DFT results

## HgZn₅S₅Se in P3m1, #156
WC results
conventional cell volume (12 atoms): 248.4 Å³

## zinc-blende BP in F-43m
LDA results
conventional cell volume: 90.35 Å³
number of formula units Z: 4
volume per atom: 11.29 Å³